Compound  Space group  Method  Remark  Result
hexagonal NaMgPt6Ag2B2  P6/mmm, hexagonal  r2SCAN meta-GGA  -  net magnetic moment 0.00 μB per formula unit
tetragonal YMnPt  P4/nmm, tetragonal  r2SCAN meta-GGA  -  magnetic moment 0.00 μB per formula unit
Mn6RuPd  Pm-3  OFR2  not the ground state; doubtful  total spin moment 21.08 μB per formula unit
tetragonal Mn2PtNi9  P4/mmm, tetragonal  LDA (VWN)  another spin order may be lower  total spin moment 9.90 μB/formula unit
monoclinic CsLiSO3·2H2O  Cm, monoclinic  r2SCAN meta-GGA  -  magnetic moment 0.00 μB/formula unit
chalcopyrite copper aluminum ditelluride  -  HSE06+D3  -  magnetic moment 0.00 μB per formula unit
Ni4O2(OH)3F  P2/m  r²SCAN+U  -  net moment per formula unit 2.00 μB
tetragonal Ba4LaO5  I4, tetragonal  r2SCAN meta-GGA  -  magnetic moment 0.00 μB per formula unit
LaScHf2N4  R-3m  r2SCAN meta-GGA  -  total spin moment per formula unit 0.00 μB
orthorhombic HgCdSeS  I212121, orthorhombic  r²SCAN+rVV10  -  magnetic moment 0.00 μB per formula unit
cubic cobalt triantimonide  Im-3, cubic  r²SCAN+rVV10  -  magnetic moment per formula unit 0.00 μB
orthorhombic CuZrTiS4  Imma, orthorhombic  r2SCAN meta-GGA  the magnetic order is undecided  total spin moment 0.72 μB/formula unit
triclinic Mn7V2O10  P-1, triclinic  PBE+U  the magnetic order is undecided  total magnetic moment 1.00 μB/formula unit
HfTi2SbN2  P63/mmc  DFT (PBEsol)  -  net moment m per formula unit 0.00 μB
tetragonal Tl4Sr8GaNb10ReO40  P4/m, tetragonal  r2SCAN meta-GGA  -  net moment per formula unit 0.00 μB
TaMoSb3S4  P-1  r²SCAN+D4  -  net moment 0.00 μB/formula unit
hexagonal gold cyanide  P6mm, hexagonal  rev-vdW-DF2  -  magnetic moment per formula unit 0.00 μB
triclinic CuVF4  P1, triclinic  r²SCAN+U  -  magnetic moment 1.67 μB/formula unit
orthorhombic HfZnGaAl  Pmmm, orthorhombic  r2SCAN meta-GGA  -  magnetic moment 0.00 μB/formula unit
Be15Cr6Pd8  I-42m  DFT (PBE)  -  net magnetic moment 0.03 μB per formula unit
KBa4Zn2Al3Bi  P-6m2  BEEF-vdW  -  net magnetic moment 0.00 μB/formula unit
full-Heusler Cu2MnIn  -  r²SCAN+D3  -  magnetic moment per formula unit 3.99 μB
monoclinic Mg2BN2Br  C2/m, monoclinic  r2SCAN meta-GGA  -  total magnetic moment 0.00 μB per formula unit
Ba3Cr2S6  I4/mmm  r2SCAN meta-GGA  another spin order may be lower  total spin moment 6.06 μB per formula unit